Simulation summary

DFT-r2SCAN run on AuPd14Y (P4/mmm) finished: average volume per atom = 15.6 Å³/atom
DFT-r2SCAN run on YCsO2 (P63/mmc) finished: formation energy per atom = -2.89 eV per atom
WC run on YKS2 (R-3m), biaxially strained by +1% in the (11-20) plane finished: lowest ω_opt(Γ) (< 0 if imaginary) = 101.3 cm^-1
DFT-r2SCAN run on Li4PoO4 (Cmcm) finished: dNN(Li–O) = 1.90 Å, dNN(Po–O) = 2.04 Å
DFT-r2SCAN run on InScO (R-3m) finished: electronic DOS at the Fermi energy = 0.44 per eV per atom
DFT-r2SCAN run on Nb2Fe2La3Ca2P2N7 (I4/mmm) finished: calculated density = 5.60 g cm⁻³, ΔE vs. competing phases = 59 meV per atom, energy of cohesion = 5.64 eV per atom, DOS at EF = 0.05 per eV per atom
DFT-HSE06 run on ZnHgMg2SeS3 (Cm) finished: calculated band gap Eg = 2.56 eV
DFT-r2SCAN run on Ni9PtGe2 (P4/mmm) finished: reflectivity at 450 nm = 61 %, reflectivity at 550 nm = 65 %, reflectivity at 633 nm = 68 %, reflectivity at 650 nm = 68 %
BEEF-vdW run on Sc5As4Se (Immm) finished: density of states N(E) averaged over approximately EF ± 0.2 eV = 0.221 states/eV per atom
DFT-r2SCAN run on GaNi3Si2 (P6/mmm) finished: average volume per atom = 12.9 Å³/atom
DFT-r2SCAN run on CaO3 (Aea2) finished: highest polar LO phonon frequency = 928 cm^-1
DFT-r2SCAN run on Zn2TaMg (P4/mmm) finished: ε1 at 633 nm = 4.7, imaginary relative permittivity (2nk) at 633 nm = 20
r2SCAN+rVV10 run on Fm-3m BaF2(111) on P4/nmm TmOI(001) finished: work of interfacial separation = 0.241 J/m2, minimum distance across the interface d_min = 3.48 Å, interface dipole barrier = 0.0933 eV
DFT-r2SCAN run on CaMnCoP2 (I-4m2) finished: magnitude of CQ(Mn) = 17.8 MHz, highest NQR transition frequency for Mn = 5.35 MHz, cobalt electric field gradient (Vzz) = -0.68 ×10²¹ V/m², quadrupole asymmetry parameter for cobalt = 0.00, magnitude of CQ(Co) = 6.93 MHz, highest NQR transition frequency for Co = 1.48 MHz
r2SCAN+U run on WKF5 (C2/c) finished: average QTAIM atomic volume of K = 19.8 Å³, average QTAIM atomic volume of W = 11.7 Å³, average QTAIM atomic volume of F = 16.9 Å³
r2SCAN with HSE06 band edges run on orthorhombic CaGe2O5, aluminum substituting for germanium, 4e (0, 0, 0.25) (remark: further charges may be stable) finished: E_ZPL (electron capture, initial charge 0) = 3.53 eV
DFT-r2SCAN run on W9Nb (P2/m), (013) face finished: work function Φ = 4.53 eV
DFT-r2SCAN run on SnRuTe (P21/c) finished: electron effective mass at 6° from [10−1] = 0.63 m0, electron effective mass at 2° from [101] = 0.65 m0, electron effective mass along b = 1.8 m0
r2SCAN shifted to the HSE06 gap with spin–orbit coupling run on Pb3Se2Br2 (C2/m) finished: calculated absorption onset relative to the band gap = 0.06 eV, direct-transition absorption onset at α = 10 × 10⁴ cm⁻¹ = 1.97 eV, direct optical absorption coefficient α at λ = 589 nm = 17 per μm, η_max of an ideal 0.5 μm thick solar cell (direct transitions only) = 31.3 %
r2SCAN+U+rVV10 run on NpCo2Cl8 (C2/c) finished: Co spin moment magnitude (with SOC) = 2.67 Bohr magnetons, Np spin moment magnitude (with SOC) = 2.71 Bohr magnetons, net spin magnetisation including spin-orbit coupling = 3.13 μB per formula unit
DFT-r2SCAN run on Mg2NiCu (Fm-3m) finished: dNN(Mg–Cu) = 2.66 Å, dNN(Mg–Ni) = 2.66 Å
PET-OMAD-S (machine-learned potential) run on ZrY2Mg3 (P4/mmm) finished: average volume per atom = 24.6 Å³/atom
r2SCAN+rVV10 run on Na2CaP2S6·8H2O (C2/c) finished: energy above the convex hull = 12 meV per atom, energy of cohesion = 3.69 eV per atom, calculated density = 1.90 g cm⁻³
r2SCAN+U+rVV10 run on Rb2CrI6 (Fm-3m) finished: Cr spin moment magnitude (with SOC) = 3.16 Bohr magnetons
DFT-PBEsol run on Cd4S3 (R-3m) finished: formation energy per atom = -0.39 eV per atom
r2SCAN with spin–orbit coupling run on Mg(HSeO3)2 (P21/c), holes (remark: The holes are so heavy that they may hop rather than move in bands, which the calculation assumes) finished: maximum power factor divided by relaxation time at room temperature = 10 ×10¹⁰ W/(m K² s), maximum power factor divided by relaxation time at 600 K = 9.0 ×10¹⁰ W/(m K² s), maximum power factor divided by relaxation time at 900 K = 8.0 ×10¹⁰ W/(m K² s)
DFT-r2SCAN run on AlIrMnTa (F-43m), +1.5% axial strain along [111] at fixed cross-section finished: lowest ω_opt(Γ) (< 0 if imaginary) = 165.1 cm^-1
r2SCAN+rVV10 run on BiInY2 (Cmcm) finished: shortest In–In distance = 2.94 Å, dNN(Y–Bi) = 3.05 Å
a dielectric-dependent hybrid with spin–orbit coupling run on SrZr0.25Sn0.75O3/Ba0.5Ca0.5Hf0.75Ge0.25O3 on Ba0.5Ca0.5Hf0.75Ge0.25O3(001) (remark: this method failed a lab check: barrier for electrons) finished: conduction band lineup (Ba0.5Ca0.5Hf0.75Ge0.25O3 measured from SrZr0.25Sn0.75O3) = 0.911 eV
HSEsol run on Zn5Ag7Ba (Cm) finished: density of states N(E) averaged over approximately EF ± 0.4 eV = 0.321 states/eV per atom
AM05 run on Cs2TeN2 (R-3m) finished: Debye temperature from elastic constants = 128.9 K
DFT-r2SCAN run on Bi2AuTe (R-3m), neutral antisite gold on the bismuth sublattice, 28-site supercell finished: density of states N(E) averaged over approximately EF ± 0.4 eV = 0.493 states/eV per atom